{"formula": "amorphous Ge10Sb5Se66Te19", "xc": "r2SCAN with HSE06's shift", "remark": "a learned potential made the glass", "real part of the refractive index at 1550 nm": 3.193}
{"formula": "intermetallic LaMg6Ag", "sg": "R-3m", "xc": "DFT (r2SCAN)", "zz component of the La electric-field-gradient tensor in its principal axis system [×10²¹ V/m²]": -4.02, "asymmetry parameter η of the La EFG tensor": 0.00, "magnitude of the La quadrupole coupling constant [MHz]": 20.0, "highest La NQR frequency [MHz]": 4.29, "zz component of the Ag electric-field-gradient tensor in its principal axis system [×10²¹ V/m²]": 5.36, "asymmetry parameter η of the Ag EFG tensor": 0.00}
{"formula": "Ba(SCN)2 (barium thiocyanate)", "sg": "C2/c", "xc": "DFT (r2SCAN)", "constant-volume specific heat (Cv, 298 K) [J g⁻¹ K⁻¹]": 0.518}
{"formula": "1T-titanium(IV) telluride", "xc": "HSE06, corrected for spin-orbit coupling", "E_form [eV/atom]": -0.8, "expt.": "formation enthalpy -50.9 kcal/mol, or -0.736 eV/atom"}